Calculated properties

DFT-r2SCAN gives monoclinic Ni2ZnP2 (C2/m) a formation enthalpy of -0.34 eV atom⁻¹.
DFT-r2SCAN predicts that orthorhombic Y2Sc3Si4 (Pnma) has a V_zz(Y) of 4.30 ×10²¹ V/m² and an EFG asymmetry parameter η at the Y site of 0.07.
SevenNet-l3i5 (machine-learned potential) gives a tungsten substitutional on vanadium (W_{V}) in sulvanite-type Cu3VTe4 (1 out of 4) a substitutional energy of 1.45 eV.
HSE06+SOC gives the Ge/Al0.6875In0.3125P heterojunction, (110) orientation, at the in-plane lattice constant of Ge a valence band step from the second layer to the first layer of 1.426 eV, a calculated E_g(first layer) of 0.716 eV and a calculated E_g(second layer) of 2.173 eV.
r2SCAN+rVV10 gives tetragonal AgInSe2(102) (AgInSe2-terminated, with AgInSe2 beneath, from the bulk band edges) a surface electron affinity χ of 5.25 eV.
r2SCAN+rVV10 gives BaGa2Se4 (Cccm) (at 300 K) an intragrain lattice thermal conductivity along a for a grain size of 100 nm of 2.9 W/(m·K), a κ_L along b in a single 100 nm grain of 1.4 W/(m·K) and a lattice thermal conductivity along the c axis within a single 100 nm grain of 1.0 W/(m·K).
DFT-r2SCAN gives monoclinic Mg4Ag2Au3 (C2/m) an elastic constant C11 of 144 GPa, an elastic constant C12 of 68.5 GPa, an elastic constant C13 of 51.1 GPa, an elastic constant C22 of 143 GPa, an elastic constant C23 of 50.6 GPa and an elastic constant C33 of 161 GPa.
DFT-HSE06 predicts that orthorhombic MgPtP (Pmc2_1) has a calculated bandgap of 0.00 eV.